First-principles data

| Crystal | Space group | Functional | Remark | Result |
|---|---|---|---|---|
| Re-Mn-Al-Sn compound ReMnAl2Sn2 | P-4m2 | GGA-PBEsol | another spin order may be lower | net magnetic moment 2.67 μB per formula unit |
| CaBi2Ta2O9 (calcium bismuth tantalate) | C2/m | r2SCAN+rVV10 | - | magnetic moment 0.00 μB per formula unit |
| MnPtSeS3 | Pm | r²SCAN | not the ground state | net moment per formula unit 3.0 μB |
| Sr-Ca-Cr-Bi compound SrCaCr2Bi4 | P4mm | rSCAN | not the ground state | total magnetic moment per formula unit 7.89 μB |
| Ca2MnN3 (calcium manganese nitride) | P-1 | HSE06 | - | total magnetic moment 0.00 μB per formula unit |
| LiMnSnO4 (lithium manganese tin oxide) | Imma | r²SCAN | - | net magnetic moment 0.00 μB per formula unit |
| La18InSn4VO36 | P3 | r²SCAN | - | net moment m per formula unit 0.00 Bohr magnetons |
| Pt-Fe compound Pt3Fe4 | I4/mmm | GAM | another spin order may be lower | magnetic moment 13.18 μB per formula unit |
| Cd4Se3S | Pmn2_1 | r²SCAN | - | total magnetization 0.00 μB per formula unit |
| 1T-rhodium ditelluride | - | vdW-DF-cx | - | net magnetic moment 0.00 μB per formula unit |
| Mn-Al-Sn compound Mn3Al2Sn | Cmmm | rVV10 | another spin order may be lower | magnetic moment 6.89 μB per formula unit |
| MoOs3Si4 (molybdenum osmium silicide) | R3 | r²SCAN | - | magnetic moment 0.00 μB per formula unit |
| Fe-Ag-Ni compound Fe6AgNi | P-6m2 | LDA (VWN) | another spin order may be lower | magnetic moment per formula unit 9.47 μB |
| MgCoO3 | Fddd | r2SCAN+U | - | total spin moment per formula unit 0.00 μB |
| La-Y compound LaY3 | Cmcm | GGA-PBEsol | - | magnetic moment 0.00 μB per formula unit |
| SrYTiB2O7 | R3 | GGA-PBE | another spin order may be lower | net moment m per formula unit 0.99 Bohr magnetons |